crystal	symmetry	functional	result
F13 Fe4	C2/m, monoclinic	r²SCAN+U	volume of the conventional unit cell (Z = 2) 436.2 Å³
P1 Pb1 Pt3	P4/nmm, tetragonal	r²SCAN+rVV10	unit cell volume 179.0 Å³; number of atoms in the cell 10; volume per atom 17.90 Å³
Ni2ScGe2	I4/mmm	MACE-MPA-0 (machine-learned potential)	volume of the unit cell 150.7 Å³; number of atoms in the cell 10
Ba2CuInS4	P21/m	r2SCAN meta-GGA	volume of the unit cell 419.0 Å³; number of formula units Z 2; volume per atom 26.19 Å³
SnSe	I4/mmm	DFT (PBEsol)	cell volume V 222.0 Å³; number of atoms in the cell 8; volume per atom 27.75 Å³
C1 Ge1 Pb2	P3m1, trigonal	DFT (PBE)	conventional cell volume (Z = 1) 102.8 Å³; volume per atom 25.71 Å³
Rb4SnPbAs4	I222	HSE06 hybrid DFT	unit-cell volume 758.5 Å³; number of formula units Z 2
H1 Rb1 Se1	P2$_1$/m, monoclinic	r2SCAN meta-GGA	cell volume (Z = 2) 176.4 Å³
Ba2 Ga1 Nb1 O6	Fm$\bar{3}$m, cubic	r2SCAN meta-GGA	conventional cell volume 525.2 Å³; number of atoms in the cell 40
Mg4La4Al3CdIn4	P-43m	r²SCAN+SOC	unit cell volume (16 atoms) 406.5 Å³
Lu1 Mn1 Sn2	C2/m, monoclinic	r2SCAN meta-GGA	unit-cell volume 386.2 Å³; number of formula units Z 4
rock salt BP	-	GFN1-xTB (tight binding)	volume of the unit cell 84.40 Å³; number of atoms in the cell 8
Al1 Ga1 N5 Sc3	Imm2, orthorhombic	MACE-MPA-0 (machine-learned potential)	cell volume 211.3 Å³; number of formula units Z 2
LiBO2	P21/c	rev-vdW-DF2	unit cell volume (16 atoms) 148.8 Å³
Ca1 Mg4 Zn2	Cmmm, orthorhombic	r2SCAN meta-GGA	cell volume V (14 atoms) 313.2 Å³
Cd1 Hf1 Sc1 Zn1	P4mm, tetragonal	PET-OMat-S (machine-learned potential)	unit cell volume (4 atoms) 80.01 Å³